Simulation summary

Crystal & Symmetry & Case & Theory & Remark & Result \\
\hline
NaSnN & P6_3mc, #186 & - & r2SCAN+rVV10 and r2SCAN & - & largest longitudinal e 0.45 C/m²; largest longitudinal d 9.7 pC/N; largest shear d 23.3 pC/N; size of hydrostatic d 3.5 pC/N; largest longitudinal g 90.6 mV m/N; largest thickness coupling k2 2.3 % \\
(001)-oriented PdSn3 surface & Cmce, #64 & terminated by a half layer of Pd over 3 Sn & r2SCAN & - & outer atoms move out from slab middle (Pd) -0.49 Å \\
(001)-oriented CaLaSn surface & I4/mmm, #139 & terminated by La over Sn & r2SCAN & - & tensile surface stress averaged over directions 1.0 N/m \\
YGaF6 & Fm-3m, #225 & holes in the valence band & HSE06 + spin-orbit coupling & - & highest power factor over relaxation time (300 K) 33 ×10¹⁰ W/(m K² s); highest power factor over relaxation time (600 K) 46 ×10¹⁰ W/(m K² s); highest power factor over relaxation time (900 K) 49 ×10¹⁰ W/(m K² s) \\
LiUCl4 & I4_1/a, #88 & - & r2SCAN+U & - & mean Bader charge (Li) 0.91 e; mean Bader charge (U) 2.17 e; mean Bader charge (Cl) -0.77 e \\
Sr2CaRuO6 & P2_1/c, #14 & - & r2SCAN & - & electrons per atom (filled shells, Ru 4d) 5.4; band centre from the Fermi level (filled shells, Ru 4d) -4.89 eV; electrons per atom (filled shells, O 2p) 5.1; band centre from the Fermi level (filled shells, O 2p) -2.49 eV \\
Ba2SrPt4Sn3 & P-4m2, #115 & - & r2SCAN & - & width of hyperbolic range 0.00 eV; mean interband ε2 from 800 to 2500 nm 30 \\
TiVTa6 & P4/mmm, #123 & - & HSE06 & - & density of states within about 0.2 eV of the Fermi level 1.221 states/eV per atom \\
CdGa4P4Se & R3m, #160 & lattice parameters set to CdAl4P4Se values & M08-HX & - & calculated smallest direct gap 4.620 eV \\
ZrTiMn4 & C2/m, #12 & - & r2SCAN & - & resistivity times mean free path along worst axis 52.8 ×10⁻¹⁶ Ω m² \\
GeSi11 & P31m & - & MN12-SX & - & calculated smallest direct gap 1.310 eV \\
CuSbS2 (100) [Pnma]/Na2HgO2 (001) [I4/mmm] interface & - & - & r2SCAN+rVV10 & - & work of separation 0.39 J/m²; shortest distance across 2.00 Å; interface dipole 1.73 eV \\
InAsS3 & Pnma, #62 & point defect H_{i} & DD-RSH-CAM & - & transition level above valence band (+1/-1) 1.72 eV; transition level below conduction band (+1/-1) 0.15 eV \\
Mn2(PO4)3 & R-3, #148 & - & HSE06 & - & sizes of the largest moments within atomic spheres (Mn) 2.64 μB; sizes of the largest moments within atomic spheres (O) 0.18 μB \\
huntite-type holmium aluminum borate & - & point defect V_{Ho} & DD-RSH-CAM & 4f levels left out & transition level above valence band (-2/-3) 3.50 eV; transition level below conduction band (-2/-3) 6.23 eV \\
YTiSi2O7 & C2 & - & r2SCAN+U and HSE06 & - & largest longitudinal e 0.86 C/m²; largest longitudinal d 7.4 pC/N; largest shear d 16.0 pC/N; size of hydrostatic d 2.7 pC/N; largest longitudinal g 77.0 mV m/N; largest thickness coupling k2 3.9 % \\